Calculated properties

| Compound | Symmetry | Case | Theory | Result |
|---|---|---|---|---|
| CaFH$_3$K$_2$ | Immm, no. 71 | +0.5% biaxial strain parallel to (001) | r2SCAN | cell volume per atom 19.5 Å³ per atom |
| C$_{16}$H$_{28}$N$_2$O$_4$ | P-1, no. 2 | - | r²SCAN+rVV10 | cell volume per atom 8.0 Å³ per atom |
| V5FeIr4 | P4/mmm | - | r2SCAN | V 3d partial density of states at the Fermi level per eV per V atom 1.19; Fe 3d partial density of states at the Fermi level per eV per Fe atom 0.61; Ir 5d partial density of states at the Fermi level per eV per Ir atom 0.37 |
| ordered Mg$_{0.5}$Zn$_{0.5}$Te | Pmn2$_1$, no. 31 | - | r²SCAN+rVV10 | elastic stiffness constant C$_{44}$ 24.6 GPa; elastic stiffness constant C$_{55}$ 24.1 GPa; elastic stiffness constant C$_{66}$ 10.8 GPa |